Computed values

According to HSE06, the (11-20) facet of ordered Hg$_{0.2}$Cd$_{0.8}$Te (space group R3m) (HgCd$_4$Te$_5$-terminated, with HgCd$_4$Te$_5$ beneath, from the bulk band edges) has a VBM depth below vacuum of 5.57 eV. According to r2SCAN with HSE06 band edges, an aluminum self-interstitial in aluminium sulfide (space group I4$_1$/amd) (at the chemical potential limit most favorable to the defect) (remark: further charges may be stable) has a formation energy for E$_F$ in the middle of the band gap of -1.07 eV. At the r2SCAN shifted to the HSE06 gap level, ordered Hf$_{0.5}$Ti$_{0.5}$GeO$_4$ (space group I-4m2) shows a direct optical absorption onset E$_{onset}$ at 1 μm⁻¹ of 4.71 eV, a theoretical onset–gap separation (E$_{onset}$ − E$_{gap}$) of 0.21 eV, a direct optical absorption onset E$_{onset}$ at 10 μm⁻¹ of 4.81 eV, an optical absorption coefficient for vertical transitions at a wavelength of 589 nm of 0.00 per μm and a photovoltaic efficiency limit of a 0.5 μm film from direct optical transitions of 0.0 %. At the r2SCAN+rVV10 shifted to the HSE06 gap level, CsMgZnCl$_5$ (space group C2/c) shows a direct optical absorption onset E$_{onset}$ at 1 μm⁻¹ of 5.90 eV, a theoretical onset–gap separation (E$_{onset}$ − E$_{gap}$) of 0.06 eV, a direct optical absorption onset E$_{onset}$ at 10 μm⁻¹ of 6.59 eV, an optical absorption coefficient for vertical transitions at a wavelength of 589 nm of 0.00 per μm and a photovoltaic efficiency limit of a 0.5 μm film from direct optical transitions of 0.0 %. At the r2SCAN's bands fitted to HSE06's (with spin-orbit coupling) level, chalcopyrite copper gallium telluride (space group I-42d) (temperature: 600, bands: hse06, carriers: holes, doping: 19) shows an input bandgap (HSE06+SOC) of 1.13 eV. According to r2SCAN, Hf$_3$Zr$_3$GeSb$_2$ (space group P-62m) has a wavelength of the reflectance dip of 410 nm and a dip reflectance of 33 %. At the r2SCAN level, BaAu$_{11}$Si (space group C2/m) shows a cell volume per atom of 19.5 Å^3/atom. At the r2SCAN with HSE06 band edges level, a vacancy on the arsenic sublattice in BaZn$_2$(AsO$_4$)$_2$ (space group P2$_1$/c) (atomic position 4e: 0.06, 0.09, 0.74) shows a ZPL of the conduction-band-to-defect transition (initial charge state +1) of 2.76 eV, a relaxation energy for electron capture in charge state +1 of 1.77 eV, a luminescence band maximum for radiative capture of an electron by the defect with charge +1 of 0.99 eV and a PL band width W(300 K) for electron capture by the +1 state of 0.84 eV. At the r2SCAN+D3(BJ)-ATM level, ZrMoSi2C4 (space group P3m1) (P3m1 order with 30% unlike pairs) shows a cell volume per atom of 12.3 Å^3/atom. According to r2SCAN, CoTi2Se4 (space group C2/m) has an elastic tensor component C$_{44}$ of 62.7 GPa, an elastic tensor component C$_{55}$ of 50.5 GPa, an elastic tensor component C$_{66}$ of 40.9 GPa, an elastic tensor component C$_{15}$ of -7.6 GPa, an elastic tensor component C$_{25}$ of 10.7 GPa and an elastic tensor component C$_{35}$ of 7.3 GPa. According to PBEsol, Ca2Y6SbSe7 (space group Fm-3m) has a crystallographic density D$_x$ of 5.53 g/cm^3, an energy relative to the most stable decomposition products of 12 meV atom⁻¹ and a total DOS at the Fermi energy of 0.29 per eV per atom. According to r2SCAN shifted to the HSE06 gap, YCuO$_3$ (space group Pnma) has an index of refraction for a-polarized light (589 nm) of 3.41, a refractive index along the b axis at 589 nm of 3.70 and a n (E ∥ c, λ = 589 nm) of 3.81.